CaCrP2O7 (P-1, No. 2) by DFT-HSE06 (remark: the magnetic order is undecided) → magnetic moment per formula unit 0.00 μB
Bi2MnTe4 (R-3m, No. 166) by revTPSS (remark: in its own antiferromagnetic order) → net magnetic moment 0.00 μB/formula unit
Fr2AgTaS4 (Fddd) by HSEsol → magnetic moment per formula unit 0.00 μB
Na2AuAs (Cmcm, No. 63) by DFT-HSE06 → magnetic moment 0.00 μB/formula unit
ZnO2 (Pa-3) by DFT-r2SCAN → magnetic moment per formula unit 0.00 μB
NaLaBe4N4 (P4/nbm, No. 125) by DFT-r2SCAN → total magnetic moment 0.00 μB per formula unit
Y12ZrPd12Sn11 (Amm2) by DFT-r2SCAN (remark: the magnetic order is undecided) → magnetic moment 0.49 μB/formula unit
Na3GaSe3 (P2_1/c, No. 14) by r2SCAN+rVV10 → total magnetic moment per formula unit 0.00 μB
ScNi3Ru3P4 (Pm) by DFT-r2SCAN → total spin moment 0.00 μB per formula unit
delafossite YCuO2 (R-3m) by DFT-r2SCAN → total spin moment 0.00 μB per formula unit
Ra3(AsO4)2 (R-3m) by DFT-r2SCAN → magnetic moment 0.00 μB per formula unit
Ba4CoTaO8 (Cmmm, No. 65) by r2SCAN+U → total magnetic moment per formula unit 0.00 μB